Ag2Au9Sb in P4/mmm, #123
functional: r²SCAN
DOS at E_F: 0.28 per eV per atom

TbNiSi2 in Cmcm
functional: r²SCAN
DOS at E_F: 0.35 per eV per atom

HfRhPdSn in F-43m, #216
functional: r²SCAN
DOS at E_F: 0.53 per eV per atom

FeIr3 in I4/mmm, #139
functional: r²SCAN
DOS at E_F: 0.62 per eV per atom

Sr2MgAu4Sn3 in P-4m2
functional: r²SCAN
DOS at E_F: 0.42 per eV per atom

Ni3Co3Te2O16 in Cm, #8
functional: r²SCAN+U
DOS at E_F: 0.22 per eV per atom

HfCoRuIn in F-43m, #216
functional: r²SCAN
DOS at E_F: 0.14 per eV per atom

Zr5Fe4Pd in P4/mmm
functional: r²SCAN
DOS at E_F: 0.78 per eV per atom

Ba3LaBi2O9 in P-3m1
functional: r²SCAN
DOS at E_F: 0.13 per eV per atom

YPt3Sb in I4mm, #107
functional: r²SCAN
DOS at E_F: 0.40 per eV per atom

SrPdGa in Pnma, #62
functional: r²SCAN
DOS at E_F: 0.59 per eV per atom

ordered Ba0.5Sr0.5Ge2 in Immm, #71
functional: r²SCAN
DOS at E_F: 0.40 per eV per atom